First-principles data

According to HSE06, the O self-interstitial in non-crystalline Si4N2O5 (mean over sites) (remark: this method failed its lab check in oxides; a learned potential made the glass; HSE06 spreads holes too much in silica) has a U_eff = E(q+1) + E(q−1) − 2E(q) at q = -1 of -0.71 eV.
At the HSE06 level, Ag in an interstitial position in non-crystalline TeO2 (mean over sites) (remark: this method failed its lab check; a learned potential made the glass; only 3 of 6 sites gave a value) shows a U_eff = E(q+1) + E(q−1) − 2E(q) at q = +1 of 2.43 eV.
At the HSE06 level, a Cr atom occupying a Ta site in non-crystalline Ta2O5 (mean over sites) (remark: this method failed its lab check; a learned potential made the glass) shows a U_eff = E(q+1) + E(q−1) − 2E(q) at q = 0 of 0.45 eV, a U_eff = E(q+1) + E(q−1) − 2E(q) at q = -1 of 0.37 eV and a U_eff = E(q+1) + E(q−1) − 2E(q) at q = -2 of 1.66 eV.
At the HSE06 level, electrons trapped by the film itself in amorphous ZrSiO4 (mean over sites) (remark: this method failed its lab check; a learned potential made the glass) shows a U_eff = E(q+1) + E(q−1) − 2E(q) at q = -1 of 0.18 eV.
According to HSE06, a F atom occupying an O site in non-crystalline TiO2 (mean over sites) (remark: this method failed its lab check; a learned potential made the glass; only 2 of 6 sites gave a value) has a U_eff = E(q+1) + E(q−1) − 2E(q) at q = 0 of 0.23 eV.
According to HSE06, a S atom occupying an O site in non-crystalline GeO2 (mean over sites) (remark: this method failed its lab check; a learned potential made the glass) has a U_eff = E(q+1) + E(q−1) − 2E(q) at q = +1 of -1.00 eV and a U_eff = E(q+1) + E(q−1) − 2E(q) at q = 0 of 4.72 eV.
At the HSE06 level, a Zr atom occupying a La site in non-crystalline La2Si2O7 (mean over sites) (remark: this method failed its lab check; a learned potential made the glass) shows a U_eff = E(q+1) + E(q−1) − 2E(q) at q = 0 of -0.06 eV.